Computed values

At the r2SCAN+rVV10 level, R-3 SbI3(0001) on P63/mmc MoTe2(0001) shows a work of interfacial separation of 0.255 J/m2, a minimum distance across the interface d_min of 3.85 Å and an interface dipole of 0.0416 eV.
At the r2SCAN+rVV10 level, I4/mcm Mo5Ge3(110) on Aea2 Si2CN4(100) (remark: this method failed a lab check: work of separation) shows a work of interfacial separation of 2.27 J/m2.
At the r2SCAN+rVV10 level, Pbca HfO2(001) on Fm-3m CaTe(100) shows a work of interfacial separation of 1.03 J/m2, a minimum distance across the interface d_min of 2.26 Å and an interface dipole of 0.820 eV.
According to r2SCAN+rVV10, P-3m1 Ni2In3(0001) on I4/mmm MoSi2(110) has a work of interfacial separation of 2.14 J/m2, a minimum distance across the interface d_min of 2.59 Å and a CPD of 0.185 eV.
At the r2SCAN+rVV10 level, Fm-3m ZrB12(110) on Pnnm RuSb2(110) (remark: this method failed a lab check: work of separation) shows a work of interfacial separation of 1.72 J/m2.
According to r2SCAN+rVV10, I4/mmm Na2HgO2(001) on Pna21 MgGeN2(010) has a work of interfacial separation of 0.57 J/m2, a minimum distance across the interface d_min of 2.06 Å and an interface dipole of -1.85 eV.
According to r2SCAN+rVV10, Cmcm BaPd(010) on P-3m1 CaMg2Bi2(10-11) (remark: this method failed a lab check: work of separation) has a work of interfacial separation of 0.79 J/m2.
According to r2SCAN+rVV10, P213 RuSi(110) on F-43m CuCl(110) has a work of interfacial separation of 1.47 J/m2 and a minimum distance across the interface d_min of 2.31 Å.
According to r2SCAN+rVV10, Pmc21 AlGaN2(010) [wurtzite (10-10)] on I41/amd YPO4(110) has a work of interfacial separation of 0.879 J/m2, a minimum distance across the interface d_min of 1.97 Å and an interface dipole of 0.0254 eV.
At the r2SCAN+rVV10 level, Fm-3m HfN(100) on I-42d CuBS2(101) (remark: this method failed a lab check: work of separation) shows a work of interfacial separation of 1.52 J/m2.
At the r2SCAN+rVV10 level, NiAl(110) on VB(101) (CrB structure) shows a work of separation (WoS) of 3.45 J/m2, a work of adhesion W_ad (at most 2γ_metal) of 3.45 J/m2, a contact angle (CA) of 43 ° and an interface spacing of 1.69 Å.
According to r2SCAN+rVV10, Pnma NdGaO3(100) on Pm-3m LaAlO3(110) has a work of interfacial separation of 3.68 J/m2, a minimum distance across the interface d_min of 1.88 Å and an interface dipole of 0.479 eV.
At the r2SCAN+rVV10 level, Fd-3m Ge(100) on Ibam SiS2(010) shows a work of interfacial separation of 0.28 J/m2, a minimum distance across the interface d_min of 3.25 Å and an interface dipole of 0.44 eV.
According to r2SCAN+rVV10, Fm-3m Pd(110) on Pnma Ir3Si4(100) has a work of interfacial separation of 4.92 J/m2, a minimum distance across the interface d_min of 2.27 Å and a CPD of 0.34 eV.
According to r2SCAN+rVV10, F-43m SiGe(110) on Pa-3 SrN2O6(110) has a work of interfacial separation of 0.59 J/m2 and a minimum distance across the interface d_min of 1.75 Å.
According to r2SCAN+rVV10, P6/mmm LaCu2(10-11) on I4/mmm In(101) has a work of interfacial separation of 1.90 J/m2, a minimum distance across the interface d_min of 2.59 Å and a CPD of -0.90 eV.
According to r2SCAN+rVV10, the CuAu(101)/VSi2(11−21) (C40 type) interface has a work of separation (WoS) of 2.57 J/m2, a work of adhesion W_ad (at most 2γ_metal) of 2.57 J/m2 and an interface spacing of 1.90 Å.
At the r2SCAN+rVV10 level, Pm-3m MgAg(110) on P63/mmc Li3P(0001) (remark: this method failed a lab check: work of separation) shows a work of interfacial separation of 0.63 J/m2.
At the r2SCAN+rVV10 level, Fm-3m Rh(100) on Fdd2 Ag2O3(010) (remark: this method failed a lab check: work of separation) shows a work of interfacial separation of 4.81 J/m2.
According to r2SCAN+rVV10, Pm-3m ThTe(111) on P63/mmc Nb4AlC3(0001) has a work of interfacial separation of 2.61 J/m2, a minimum distance across the interface d_min of 2.56 Å and a CPD of -1.78 eV.
At the r2SCAN+rVV10 level, Fd-3m Si(100) on R3m MoS2(0001) shows a work of interfacial separation of 0.63 J/m2, a minimum distance across the interface d_min of 2.33 Å and an interface dipole of -0.21 eV.
According to r2SCAN+rVV10, Fd-3m YNi2(110) on I41/amd CaCrO4(101) (remark: this method failed a lab check: work of separation) has a work of interfacial separation of 3.29 J/m2.
At the r2SCAN+rVV10 level, Fm-3m NbN(100) on Pm-3m NiAl(110) shows a work of interfacial separation of 1.91 J/m2, a minimum distance across the interface d_min of 1.94 Å and a CPD of -1.79 eV.
According to r2SCAN+rVV10, P3121 Te(10-10) on I-42d ZnSnAs2(101) has a work of interfacial separation of 0.517 J/m2, a minimum distance across the interface d_min of 2.57 Å and an interface dipole of 0.0948 eV.
According to r2SCAN+rVV10, C2/c GdNbO4(110) on R-3 CaSnF6(01-12) has a work of interfacial separation of 0.80 J/m2, a minimum distance across the interface d_min of 2.31 Å and an interface dipole of -1.48 eV.
According to r2SCAN+rVV10, P63/mmc BaAgP(10-10) on Pm-3m SrTiO3(100) has a work of interfacial separation of 0.658 J/m2, a minimum distance across the interface d_min of 2.19 Å and an interface dipole of -0.282 eV.
According to r2SCAN+rVV10, Pnma LaScO3(001) on Fd-3m ZnGa2O4(110) has a work of interfacial separation of 2.55 J/m2, a minimum distance across the interface d_min of 1.85 Å and an interface dipole of -1.95 eV.
At the r2SCAN+rVV10 level, Fm-3m SrO(100) on Fm-3m HfO2(111) shows a work of interfacial separation of 0.449 J/m2, a minimum distance across the interface d_min of 2.79 Å and an interface dipole of -0.356 eV.
At the r2SCAN+rVV10 level, R-3m NaTmS2(10-14) on I41/a SrZnF4(001) shows a work of interfacial separation of 1.12 J/m2, a minimum distance across the interface d_min of 2.13 Å and an interface dipole of -0.562 eV.
According to r2SCAN+rVV10, F-43m InAs(110) on Pnma GeS(100) has a work of interfacial separation of 0.322 J/m2, a minimum distance across the interface d_min of 3.11 Å and an interface dipole of -0.0112 eV.
At the r2SCAN+rVV10 level, R3m BaTiO3(11-20) on P21/c SrNb2O6(010) shows a work of interfacial separation of 2.07 J/m2, a minimum distance across the interface d_min of 1.93 Å and an interface dipole of -0.08 eV.
At the r2SCAN+rVV10 level, P-3m1 MgBr2(0001) on P21/m PbTi3O7(001) shows a work of interfacial separation of 0.321 J/m2, a minimum distance across the interface d_min of 3.05 Å and an interface dipole of -0.626 eV.